Calculated properties

* tetragonal TiPdAl2 in P4/mmm: r²SCAN number of electrons in occupied 3d states per Ti atom 3.0, barycentre of the filled part of the Ti 3d band referenced to the Fermi energy -1.40 eV, number of electrons in occupied 4d states per Pd atom 9.4, barycentre of the filled part of the Pd 4d band referenced to the Fermi energy -4.17 eV, number of electrons in occupied 3p states per Al atom 2.3, barycentre of the filled part of the Al 3p band referenced to the Fermi energy -3.56 eV
* orthorhombic SrBi2Nb2O9 in Cmc21: r²SCAN single-axis rms displacement u_rms (Sr, 0 K) 0.039 Å, single-axis rms displacement u_rms (Bi, 0 K) 0.034 Å, single-axis rms displacement u_rms (Nb, 0 K) 0.032 Å, single-axis rms displacement u_rms (O, 0 K) 0.060 Å